{"formula": "Bi2ZrO5", "sg": "Pnma", "xc": "r²SCAN", "highest mode slope [cm-1/GPa]": 2.3, "highest mode Gruneisen parameter": 0.38, "bulk modulus [GPa]": 101}
{"formula": "Pt3Bi2Se2", "sg": "I213", "xc": "r²SCAN", "highest mode slope [cm-1/GPa]": 1.9, "highest mode Gruneisen parameter": 0.67, "least Gruneisen parameter of modes from 50 cm-1": 0.2, "bulk modulus [GPa]": 78}
{"formula": "MgTiN2", "sg": "Pnma, orthorhombic", "xc": "r²SCAN", "highest mode slope [cm-1/GPa]": 4.4, "highest mode Gruneisen parameter": 1.00, "least Gruneisen parameter of modes from 50 cm-1": -1.3, "bulk modulus [GPa]": 174}
{"formula": "D022 VNi3", "sg": "I4/mmm, tetragonal", "xc": "r²SCAN", "highest mode slope [cm-1/GPa]": 2.3, "highest mode Gruneisen parameter": 1.96, "least Gruneisen parameter of modes from 50 cm-1": 1.84, "bulk modulus [GPa]": 241}
{"formula": "NbNiGe", "sg": "Pnma, orthorhombic", "xc": "r²SCAN", "highest mode slope [cm-1/GPa]": 3.0, "highest mode Gruneisen parameter": 1.98, "least Gruneisen parameter of modes from 50 cm-1": 0.9, "bulk modulus [GPa]": 203}
{"formula": "D022 vanadium trialuminide", "sg": "I4/mmm, tetragonal", "xc": "r²SCAN", "highest mode slope [cm-1/GPa]": 4.5, "highest mode Gruneisen parameter": 1.48, "least Gruneisen parameter of modes from 50 cm-1": 1.45, "bulk modulus [GPa]": 132}
{"formula": "Zr3CN2", "sg": "Immm, orthorhombic", "xc": "r²SCAN", "highest mode slope [cm-1/GPa]": 2.8, "highest mode Gruneisen parameter": 1.23, "least Gruneisen parameter of modes from 50 cm-1": 1.23, "bulk modulus [GPa]": 251}
{"formula": "Ca3RuO6", "sg": "R-3, rhombohedral", "xc": "r²SCAN", "highest mode slope [cm-1/GPa]": 5.8, "highest mode Gruneisen parameter": 0.94, "least Gruneisen parameter of modes from 50 cm-1": -0.8, "bulk modulus [GPa]": 115}
{"formula": "La3Sb5O12", "sg": "I-43m, cubic", "xc": "r²SCAN", "highest mode slope [cm-1/GPa]": 4.2, "highest mode Gruneisen parameter": 0.36, "least Gruneisen parameter of modes from 50 cm-1": 0.06, "bulk modulus [GPa]": 58}
{"formula": "HfZrN2", "sg": "P63/mmc", "xc": "r²SCAN", "highest mode slope [cm-1/GPa]": 3.2, "highest mode Gruneisen parameter": 1.42, "least Gruneisen parameter of modes from 50 cm-1": 1.4, "bulk modulus [GPa]": 262}
{"formula": "Fe4Ga", "sg": "I4/m, tetragonal", "xc": "r²SCAN", "highest mode slope [cm-1/GPa]": 3.3, "highest mode Gruneisen parameter": 1.76, "least Gruneisen parameter of modes from 50 cm-1": 0.86, "bulk modulus [GPa]": 148}
{"formula": "Rb2LiGaF6", "sg": "R-3m, rhombohedral", "xc": "r²SCAN", "highest mode slope [cm-1/GPa]": 6.4, "highest mode Gruneisen parameter": 0.56, "least Gruneisen parameter of modes from 50 cm-1": 0.28, "bulk modulus [GPa]": 47}
{"formula": "AlB2-type vanadium diboride", "xc": "r²SCAN", "highest mode slope [cm-1/GPa]": 4.3, "highest mode Gruneisen parameter": 1.34, "least Gruneisen parameter of modes from 50 cm-1": 0.93, "bulk modulus [GPa]": 292, "measured": "bulk modulus 322 GPa"}
{"formula": "Mg2Si2AsP3", "sg": "C2, monoclinic", "xc": "r²SCAN", "highest mode slope [cm-1/GPa]": 8.3, "highest mode Gruneisen parameter": 1.31, "least Gruneisen parameter of modes from 50 cm-1": -1.3, "bulk modulus [GPa]": 75}
{"formula": "IrP2 (iridium diphosphide)", "sg": "P2_1/c, monoclinic", "xc": "r²SCAN", "highest mode slope [cm-1/GPa]": 3.1, "highest mode Gruneisen parameter": 1.22, "least Gruneisen parameter of modes from 50 cm-1": 0.7, "bulk modulus [GPa]": 207}
{"formula": "SrTi(PO4)2", "sg": "C2/c, monoclinic", "xc": "r²SCAN", "highest mode slope [cm-1/GPa]": 5.2, "highest mode Gruneisen parameter": 0.29, "least Gruneisen parameter of modes from 50 cm-1": -0.25, "bulk modulus [GPa]": 67}